ZrMn6GaSn5 in P-6m2; r2SCAN meta-GGA; log moment slope with log volume: 1.01; hydrostatic bulk modulus: 69.1 GPa
Ti2CoCu in P4/mmm; r2SCAN meta-GGA; log moment slope with log volume: 1.28; hydrostatic bulk modulus: 149 GPa